DFT results

Calculations on Cu3Ti2Nb2O12 in Pn-3 with r2SCAN+U yield a total moment μ_tot of 0.00 μB per formula unit. Calculations on Ga9Co4Y11 in No. 65 with r²SCAN yield a total moment μ_tot of 0.00 μB per formula unit. With LDA, we obtain for Cd2Ni3Pt3 in No. 47 (remark: another spin order may be lower) a total moment μ_tot of 1.77 μB per formula unit. Calculations on Mn2CdSrO6 in No. 20 with r2SCAN+U yield a total moment μ_tot of 0.00 μB per formula unit. With HSE06, we obtain for IrP2 in P21/c a total moment μ_tot of 0.00 μB per formula unit. With r2SCANh, we obtain for Zn7Mg40GeN32 in No. 44 a total moment μ_tot of 0.00 μB per formula unit. With r²SCAN, we obtain for Bi24O41P2 in No. 16 a total moment μ_tot of 0.00 μB per formula unit. Calculations on Al3CuFe in No. 156 with r²SCAN yield a total moment μ_tot of 1.44 μB per formula unit. With r²SCAN, we obtain for Ag2La in No. 74 a total moment μ_tot of 0.00 μB per formula unit. Calculations on Al4AgK3O8 in No. 14 with r2SCAN+rVV10 yield a total moment μ_tot of 0.00 μB per formula unit. With HSE06+D3, we obtain for C28H2O10N28S4 in No. 12 a total moment μ_tot of 0.00 μB per formula unit. With r²SCAN, we obtain for IrGdO3 in No. 63 a total moment μ_tot of 0.00 μB per formula unit. With r²SCAN, we obtain for HgCs4TeF4 in No. 156 a total moment μ_tot of 0.00 μB per formula unit. With PBEsol, we obtain for InLi3K2S4 in No. 93 a total moment μ_tot of 0.00 μB per formula unit. With LDA+SOC, we obtain for NiPt in No. 166 a total moment μ_tot of 0.87 μB per formula unit. With r²SCAN, we obtain for Al2Ru4CsAs2 in No. 123 (remark: the magnetic order is undecided) a total moment μ_tot of 0.91 μB per formula unit.